First-principles data

DFT-PBEsol run on Ag2Cd2Pt in Cm, monoclinic finished: unit-cell volume = 172.0 Å³, number of atoms in the cell = 10
DFT-PBEsol run on Co4SiV in Pmc21, orthorhombic finished: unit cell volume = 126.1 Å³, number of atoms in the cell = 12
DFT-PBEsol run on ZrHfS4 in I-4m2, tetragonal finished: unit-cell volume (12 atoms) = 272.9 Å³
DFT (LDA) run on InRu2Zr in Fm-3m, cubic finished: cell volume V = 258.0 Å³, number of formula units Z = 4